| Formula | Space group | System | Theory | Calculated band gap [eV] |
|---|---|---|---|---|
| Zr3C2N | P-3m1 | - | DFT (LDA) | 0.00 |
| CsTlNaYCl$_6$ | F$\bar{4}$3m, No. 216 | - | GW (G₀W₀@PBE) | 6.60 |
| InVO$_4$ | I4$_1$/a, No. 88 | same cell size and shape as ScVO$_4$ | DFT (LDA) | 1.63 |
| FeNiP | P$\bar{6}$2m, No. 189 | - | DFT-PBEsol | 0.00 |
| Sn$_2$Ta$_2$O$_7$ | I$\bar{4}$2d, No. 122 | - | DFT-HSE06 | 2.20 |
| C12H20OS4 | P-1 | - | DFT-HSE06 | 3.91 |
| ZrPt$_2$S$_2$Se$_4$ | Cm, No. 8 | - | optB88-vdW | 0.67 |
| RhPSe | Pca2$_1$, No. 29 | - | DFT-HSE06 | 1.72 |
| Li2AgCl | Cmcm | - | DFT-HSE06 | 0.00 |
| Ba3In2Sn2 | C2/m | - | DFT-r2SCAN | 0.00 |
| HfZr$_3$Bi$_2$As$_2$ | P3m1, No. 156 | - | DFT-r2SCAN | 0.00 |
| HfVAs | I4/mmm, No. 139 | - | DFT-r2SCAN | 0.00 |
| Sc$_2$Mn$_3$Si$_5$ | Ibam, No. 72 | - | DFT-r2SCAN | 0.00 |
| Fe3Pt2Pd5 | P4/mmm | on the lattice of Fe3Pt2Ni5 | DFT-r2SCAN | 0.00 |
| Cs$_5$PS$_4$Cl$_2$ | Amm2, No. 38 | - | r2SCAN+rVV10 | 3.03 |
| BaCu$_2$(AsO$_4$)$_2$ | P2$_1$/c, No. 14 | - | DFT-HSE06 | 4.13 |